AlPt2Zn (I4/mmm, tetragonal); r²SCAN+rVV10; crystal density 14.24 g/cm³; energy above the convex hull of competing phases 26 meV per atom; cohesive energy 5.26 eV/atom; total density of states (TDOS) at EF 0.20 per eV per atom